r2SCAN+rVV10 run on β-CeZnPO finished: unit cell volume (hexagonal axes, 24 atoms) = 426.0 Å³